Computed values

compound	system	functional	ionization potential [eV]
BaAlSnH	(11-20) film, about 11 Å thick (on the ordered crystal's own axes), with I for the outermost H	HSE06	4.47